{"compound": "211 MAX phase vanadium aluminum carbide (V2AlC)", "method": "r2SCAN, harmonic, at constant volume", "harmonic heat capacity at 298 K by r2SCAN [J/(mol K)]": 75.2}
{"compound": "orthorhombic potassium metavanadate (KVO3)", "space_group": "Pbcm, no. 57", "method": "r2SCAN, harmonic, at constant volume", "harmonic heat capacity at 298 K by r2SCAN [J/(mol K)]": 95.5}
{"compound": "orthorhombic Sr2Pt8P", "space_group": "Amm2, no. 38", "method": "r2SCAN, harmonic, at constant volume", "harmonic heat capacity at 298 K by r2SCAN [J/(mol K)]": 262}
{"compound": "monoclinic Hg2ZnSe3", "space_group": "Cc, no. 9", "method": "r2SCAN+rVV10, harmonic, at constant volume", "harmonic heat capacity at 298 K by r2SCAN [J/(mol K)]": 144.6}
{"compound": "monoclinic AgCo2Se4", "space_group": "C2/m, no. 12", "method": "r2SCAN+rVV10, harmonic, at constant volume", "harmonic heat capacity at 298 K by r2SCAN [J/(mol K)]": 162.4}
{"compound": "Sc2PdSi3", "space_group": "P63/mmc", "method": "r2SCAN, harmonic, at constant volume", "harmonic heat capacity at 298 K by r2SCAN [J/(mol K)]": 132.0}
{"compound": "Cs4Te3Se", "space_group": "P2/m", "method": "r2SCAN+rVV10, harmonic, at constant volume", "harmonic heat capacity at 298 K by r2SCAN [J/(mol K)]": 196.8}
{"compound": "MnP-type nickel monosilicide (NiSi)", "space_group": "Pnma, no. 62", "method": "r2SCAN, harmonic, at constant volume", "harmonic heat capacity at 298 K by r2SCAN [J/(mol K)]": 43.2, "experiment": "heat capacity 10.9 cal/(mol K) (293 K)"}
{"compound": "trigonal LuAgTe2", "space_group": "P3m1, no. 156", "method": "r2SCAN, harmonic, at constant volume", "harmonic heat capacity at 298 K by r2SCAN [J/(mol K)]": 98.0}
{"compound": "orthorhombic ScCu4Al", "space_group": "Cmmm, no. 65", "system": "element: Sc", "method": "r2SCAN, harmonic, at constant volume", "harmonic heat capacity at 298 K by r2SCAN [J/(mol K)]": 138.6}
{"compound": "triclinic aluminum titanate (Al2TiO5)", "space_group": "P-1, no. 2", "method": "r2SCAN, harmonic, at constant volume", "harmonic heat capacity at 298 K by r2SCAN [J/(mol K)]": 132.8, "experiment": "Al2TiO5 (Cmcm): heat capacity 136.4 J/(mol K) (298 K)"}
{"compound": "Ca3MnN3", "space_group": "P63/m", "method": "r2SCAN, harmonic, at constant volume", "harmonic heat capacity at 298 K by r2SCAN [J/(mol K)]": 141.4}